compound; space group; system; method; remark; result
Cs2Pd3Se4; Fmmm; -; PBEsol; -; volume 28.3 Å³/atom
MgTeO4; P2/c; Al_Mg center, in equilibrium with the phases into which the crystal would decompose; r2SCAN with HSE06 band edges; further charges may be stable; defect formation energy of the +1 charge state for EF at the valence band edge -1.53 eV